First-principles data

MgMo₂O₄ (Fd3̄m, no. 227), at T = 600 K
functional: r2SCAN+U
frequency below which phonons contribute 50% of κ_L: 71 cm-1
frequency below which phonons contribute 90% of κ_L: 159 cm-1